| Formula | Space group | Method | Volume-normalized absorption cross section of a small nanosphere in water (400–700 nm) [μm²/μm³] | Volume-normalized absorption cross section of a small nanosphere in water (700–1350 nm) [μm²/μm³] |
|---|---|---|---|---|
| Ga2ScCa | Amm2, orthorhombic | r²SCAN | 21 | 5.7 |
| Ta2Nb6W | P-1 | r²SCAN | 13 | 4.9 |
| NbTa2B2 | P4/mbm, tetragonal | r²SCAN | 12 | 4.6 |
| Zn4NiBa | Immm, orthorhombic | r²SCAN | 21 | 4.9 |
| LaZnBi2 | I4/mmm | r²SCAN+rVV10 | 11 | 4.5 |
| Ir3RhLa2 | R-3m, rhombohedral | r²SCAN | 13 | 2.5 |
| ZnAuAgCu | I-4m2, tetragonal | r²SCAN | 34 | 0.57 |
| Zn2Ag6Ba | P4/mmm, tetragonal | r²SCAN | 28 | 2.9 |
| AuPdBa3 | Amm2, orthorhombic | r²SCAN | 34 | 10 |
| Al3IrHf3Si2 | P-62m, hexagonal | r²SCAN | 11 | 4.9 |
| SnCu5 | C2, monoclinic | r²SCAN | 23 | 2.2 |
| full-Heusler CrCo2Ge | - | r²SCAN | 6.9 | 4.3 |
| RuMn2Cr | P4/mmm, tetragonal | r²SCAN | 9.9 | 5.4 |
| Al7CuCa2 | P-4m2, tetragonal | r²SCAN | 9.6 | 4.9 |
| W2IrPt | Pmm2 | r²SCAN | 7.9 | 4.8 |
| MnTi3 | Immm, orthorhombic | r²SCAN | 9.0 | 4.1 |
| Zn5Pd5Mg2 | C2/m, monoclinic | r²SCAN | 28 | 3.2 |
| AuLa2Te | Cmcm, orthorhombic | r²SCAN+rVV10 | 23 | 11 |
| TaP4 | C2/c, monoclinic | r²SCAN | 12 | 6.7 |
| ordered CaGa0.75Al0.25 | Pmm2, orthorhombic | r²SCAN | 28 | 4.2 |
| Rh3Ta2Ca | P4/mmm, tetragonal | r²SCAN | 13 | 5.7 |
| CaAg2Al2 | I4/mmm | r²SCAN | 26 | 3.5 |
| GaCuPd2 | Fm-3m, cubic | r²SCAN | 28 | 5.5 |
| TlPt5Si | P4/mmm, tetragonal | r²SCAN | 13 | 4.2 |